First-principles data

[HSE] Cd2 S1 Se1 (P3m1, No. 156), F atom occupying a S lattice site: (+1/0) defect level above the top of the valence band = 1.71 eV, (+1/0) defect level below the bottom of the conduction band = 0.02 eV
[r2SCAN+rVV10] La3 Pt2 (R-3m, No. 166): R(450 nm) = 44 %, R(550 nm) = 59 %, R(633 nm) = 64 %, R(650 nm) = 64 %
[r²SCAN] Mn1 O4 Pr1 (I4_1/amd, No. 141) (remark: 4f moments left out): net spin moment = 0.00 μ_B/atom
[r2SCAN+D3(BJ)] S3 Se1 W2 (P3m1, No. 156): formation energy from the elements = -0.88 eV atom⁻¹
[r²SCAN] Cu1 Fe1 H6 Li3 (R-3m, No. 166): electron DOS effective mass = 1.8 m0, effective conduction band density of states (300 K) = 5.9e+19 cm⁻³, E_CB2 − E_CB1 = 0.00 eV, effective mass of a hole (m*h) = 6.3 m0, m*_DOS,h = 22 m0, valence-band effective DOS at 300 K = 2.5e+21 cm⁻³
[r2SCAN+U] Cs1 Cu2 F7 K2 (I4/mmm, No. 139): net spin moment = 0.00 μ_B/atom
[r²SCAN] Al2 Cu5 Zn2 (C2/m, No. 12): closest Cu–Al contact distance = 2.53 Å, minimum Cu–Cu interatomic distance = 2.53 Å, closest Cu–Zn contact distance = 2.54 Å
[HSE] Hg1 In2 Se3 Te1 (Cm, No. 8): highest phonon frequency at q = 0 for the cell used in the calculation = 204.6 cm⁻¹, mixing energy relative to HgIn2Se4 and HgIn2Te4 in the P-42m structure = 4.603 meV atom⁻¹
[r2SCAN with spin–orbit coupling] Co1 Fe1 Ti2 (Fm-3m, No. 225): local orbital moment on Ti for spin quantisation along the a axis = -0.012 Bohr magnetons, local orbital moment on Fe for spin quantisation along the a axis = 0.018 Bohr magnetons, local orbital moment on Co for spin quantisation along the a axis = 0.042 Bohr magnetons
[r²SCAN] Au1 Ba6 Cu1 (P-31c, No. 163): rigidity modulus = 7.6 GPa, Young's modulus of elasticity = 19.0 GPa, Poisson's ratio (μ) = 0.24, crystallographic density Dx = 4.23 g cm⁻³, bulk modulus of elasticity = 12.4 GPa, elastic anisotropy index Aᵁ = 0.02
[rev-vdW-DF2] Ba3 Ge3 Pb2 Sn1 Sr3 (C2, No. 5): density of electronic states g(E) within roughly 0.4 eV on either side of the Fermi level = 0.451 states/eV per atom
[r2SCAN+rVV10] Ag2 Hg1 S3 Se1 Sn1 (Cm, No. 8): average phonon frequency = 150 cm⁻¹, θD (from mean phonon frequency) = 289 K, largest phonon band gap = 50 cm⁻¹, zero-point vibrational energy = 28.0 meV atom⁻¹, specific heat at constant volume at 298 K = 0.264 J/(g K)